Computed values

According to PBEsol+DMFT, RhCo2NiAg2 [P1] has a largest long-lived d-shell local moment in the paramagnetic state of 1.369 μ_B, an instantaneous d-shell moment (maximum over sites) of 1.795 μ_B and a quasiparticle mass renormalisation of 3.304. According to PBEsol+DMFT, tetragonal MgSc$_{2}$Pd$_{3}$ intermetallic [P4/mmm, no. 123] has a largest long-lived d-shell local moment in the paramagnetic state of 0.015 μ_B, an instantaneous d-shell moment (maximum over sites) of 0.740 μ_B and a quasiparticle mass renormalisation of 1.005. According to PBEsol+DMFT, trigonal ZnCoPd$_{6}$ intermetallic [P$\bar{3}$m1, no. 164] (periodic 2/2 multilayer) has a largest long-lived d-shell local moment in the paramagnetic state of 1.872 μ_B and an instantaneous d-shell moment (maximum over sites) of 1.999 μ_B. At the PBEsol+DMFT level, orthorhombic Ca$_{2}$Co$_{4}$B$_{4}$ON [Cmmm, no. 65] shows a largest long-lived d-shell local moment in the paramagnetic state of 0.183 μ_B, an instantaneous d-shell moment (maximum over sites) of 1.405 μ_B and a quasiparticle mass renormalisation of 1.437. At the PBEsol+DMFT level, trigonal Fe$_{2}$Pt intermetallic [P$\bar{3}$m1, no. 164] shows a largest long-lived d-shell local moment in the paramagnetic state of 2.555 μ_B and an instantaneous d-shell moment (maximum over sites) of 2.767 μ_B. According to PBEsol+DMFT, MgRhZn [Imma] (on the lattice of MgAgZn) has a largest long-lived d-shell local moment in the paramagnetic state of 0.147 μ_B, an instantaneous d-shell moment (maximum over sites) of 1.055 μ_B and a quasiparticle mass renormalisation of 1.202. At the PBEsol+DMFT level, trigonal SrRu$_{2}$O$_{6}$ (strontium ruthenium oxide) [P$\bar{3}$1m, no. 162] shows a largest long-lived d-shell local moment in the paramagnetic state of 0.829 μ_B, an instantaneous d-shell moment (maximum over sites) of 1.869 μ_B and a quasiparticle mass renormalisation of 1.984. At the PBEsol+DMFT level, tetragonal YRh$_{2}$B$_{2}$C [I4/mmm, no. 139] (20 GPa) shows a largest long-lived d-shell local moment in the paramagnetic state of 0.038 μ_B, an instantaneous d-shell moment (maximum over sites) of 1.210 μ_B and a quasiparticle mass renormalisation of 1.051. At the PBEsol+DMFT level, neutral V$_{\mathrm{Co}}$ in monoclinic InCoTiS$_{3}$ (indium cobalt titanium sulfide) [P2$_{1}$/m, no. 11] (36 atoms per supercell) shows a largest long-lived d-shell local moment in the paramagnetic state of 1.354 μ_B and an instantaneous d-shell moment (maximum over sites) of 1.800 μ_B. According to PBEsol+DMFT, tetragonal ZrTiAu intermetallic [I4mm, no. 107] has a largest long-lived d-shell local moment in the paramagnetic state of 0.088 μ_B, an instantaneous d-shell moment (maximum over sites) of 1.642 μ_B and a quasiparticle mass renormalisation of 1.081. According to PBEsol+DMFT, tetragonal Mo$_{4}$ZrN$_{4}$ (molybdenum zirconium nitride) [I4/m, no. 87] has a largest long-lived d-shell local moment in the paramagnetic state of 0.115 μ_B, an instantaneous d-shell moment (maximum over sites) of 1.693 μ_B and a quasiparticle mass renormalisation of 1.151. According to PBEsol+DMFT, the (110) face of tetragonal Sc$_{5}$RhGa$_{4}$ intermetallic [P4/mmm, no. 123] (7.0 Å thick) has a largest long-lived d-shell local moment in the paramagnetic state of 0.046 μ_B, an instantaneous d-shell moment (maximum over sites) of 1.209 μ_B and a quasiparticle mass renormalisation of 1.003.